1. Fe12Th (space group I4/mmm, No. 139): DFT (r2SCAN) cell volume V 350.2 Å³, number of formula units Z 2
2. B4OsY (space group Pbam, No. 55): DFT (r2SCAN) cell volume V 244.8 Å³, number of formula units Z 4
3. BFS (space group P3m1, No. 156): r2SCAN+D3(BJ) cell volume V 40.47 Å³, number of atoms in the cell 3
4. CGeSiSn (space group Pmm2, No. 25): PET-OMat-S (machine-learned potential) cell volume V (4 atoms) 75.29 Å³